We ran hybrid DFT (HSE06) on a vacant Sn site in Nb2NiRuSn2 in No. 122 and found that its transition level above valence band (+2/+1) is 0.24 eV and its transition level below conduction band (+2/+1) is 0.33 eV.